DFT results

1. ScInSnF6 [P3m1, no. 156], mobile holes (h⁺): r2SCAN+SOC (remark: The holes are so heavy that they may hop rather than move in bands, which the calculation assumes) Seebeck coefficient at 300 K (doping 1e+18 per cm³) 742 μV/K, Seebeck coefficient at 300 K (doping 1e+19 per cm³) 543 μV/K, Seebeck coefficient at 300 K (doping 1e+20 per cm³) 346 μV/K, Seebeck coefficient at 300 K (doping 1e+21 per cm³) 154 μV/K
2. Pd5Au4Zn [P4/mmm, no. 123]: r²SCAN unscreened plasma energy of free electrons 6.16 eV, least unscreened plasma energy over polarisations 5.49 eV, plasmonic quality −ε1/ε2 at 633 nm 0.46, sunlight absorbed by an opaque piece 35 %, daylight through a 10 nm film 29 %, width of hyperbolic range 0.00 eV
3. InGaBi2 [I-42d, no. 122], (001) face, terminated by half a plane of Bi over InGa: r2SCAN+rVV10 surface energy 0.58 J/m²
4. HfRh2 [Pnma, no. 62]: r²SCAN states at Fermi level with spin-orbit coupling 0.55 per eV per atom, cohesive energy with spin-orbit coupling 6.39 eV/atom
5. Ca2Mg3Au2 [C2/m, no. 12]: r²SCAN elastic constant (C46) -0.2 GPa
6. C24H16S2 [P21/c, no. 14], P = 2 GPa: HSE06+D3 longest distance from C to its first shell of neighbours 1.490 Å, change in volume -11.12 %
7. Sc3Ni2Os4 [I41/amd, no. 141]: r2SCAN, harmonic lowest optical phonon at Γ (negative if imaginary) by r2SCAN 70 cm⁻¹, highest phonon at Γ without the LO shift by r2SCAN 294 cm⁻¹, lowest phonon among the waves that double the cell (negative if imaginary) by r2SCAN 37 cm⁻¹, most imaginary phonon (negative, or 0 if there is none) by r2SCAN 0 cm⁻¹, top of the phonon spectrum by r2SCAN 295 cm⁻¹, mean phonon frequency by r2SCAN 166 cm⁻¹
8. Ag2HgSiTe4 [Pmn21, no. 31]: perturbation theory (r2SCAN) electronic permittivity, as AMSET was given it 10.6
9. GdTi0.75V0.25O3 [Pnma, no. 62], chemically disordered alloy: r2SCAN+U volume 11.8 Å³ per atom
10. Ni2BiTe [P-6m2, no. 187]: r²SCAN plasma frequency 5.01 eV, rms Fermi velocity 5.30 ×10⁵ m/s, resistivity times mean free path 11.3 ×10⁻¹⁶ Ω m², lowest plasma frequency 4.49 eV, highest plasma frequency 5.25 eV, resistivity times mean free path along best axis 10.7 ×10⁻¹⁶ Ω m²
11. Tl2Cd(TeO3)2 [C2/m, no. 12]: r2SCAN+rVV10 energy above hull 85 meV/atom, cohesive energy 3.62 eV/atom, density 7.34 g/cm³, formation energy with spin-orbit coupling -1.018 eV/atom
12. Rb3CmO4 [P2/c]: r²SCAN sizes of spin moments (with spin-orbit coupling, Cm) 4.80 μB, sizes of spin moments (with spin-orbit coupling, O) 0.15 μB, net spin moment (with spin-orbit coupling) 4.84 μB per formula unit
13. Sr2MgAl7 [P-4m2, no. 115]: r²SCAN formation energy -0.25 eV per atom
14. C15H15Cl5Cu5N3S3 [Cm, no. 8]: r2SCAN+rVV10 electrons per atom (filled shells, C 2p) 2.6, band centre from the valence band top (filled shells, C 2p) -6.18 eV, electrons per atom (filled shells, S 3p) 4.4, band centre from the valence band top (filled shells, S 3p) -4.30 eV, electrons per atom (filled shells, Cl 3p) 5.7, band centre from the valence band top (filled shells, Cl 3p) -3.04 eV
15. Hf4TiRu5 [P4/mmm, no. 123]: r²SCAN mean interband ε2 from 800 to 2500 nm 24
16. C12H12N2O16Yb2 [P-1, no. 2]: r2SCAN+rVV10 magnetic moment 0.00 μB per atom
17. NbV2Au3 [P4/mmm, no. 123]: SCAN density of states within about 0.2 eV of the Fermi level 0.919 states/eV per atom
18. Si(CN)F3 [R3m, no. 160]: r2SCAN+D4 density 2.07 g/cm³, energy above competing phases 281 meV/atom
19. TiOBr [Pmmn, no. 59], 300 K: r2SCAN+U+rVV10 median free path (heat carriers) 20 nm, median speed (heat carriers) 2.9 km/s, median lifetime (heat carriers) 7.5 ps
20. Zr3Pt4Sb4 [I-42m, no. 121]: r²SCAN shear modulus 53.0 GPa, Young's modulus 139 GPa, Poisson ratio 0.31, density 10 g/cm³, hydrostatic bulk modulus 123 GPa, universal anisotropy index 0.13
21. SrIn2As2 [P21/m, no. 11]: r2SCAN+rVV10 formation energy -0.76 eV per atom
22. PdV2O6 [C2/m, no. 12]: r²SCAN calculated least direct gap 0.56 eV
23. CsPbScF6 [P312]: r²SCAN field gradient Vzz (Sc) 0.84 ×10²¹ V/m², field gradient's asymmetry (Sc) 0.00, quadrupole coupling size (Sc) 4.45 MHz, highest NQR line (Sc) 0.953 MHz, field gradient Vzz (F) 2.48 ×10²¹ V/m², field gradient's asymmetry (F) 0.73
24. Ba3MgGa2 [P21/c, no. 14]: r²SCAN volume 36.7 Å³ per atom